Simulation summary

Sc$_{9}$Al$_{3}$N$_{2}$ (space group P-3m1)
functional: r²SCAN
remark: the magnetic order is undecided
total magnetic moment: 1.8 μB/formula unit

Cr2N (space group I41/amd)
functional: r²SCAN
total magnetic moment: 0.00 μB/formula unit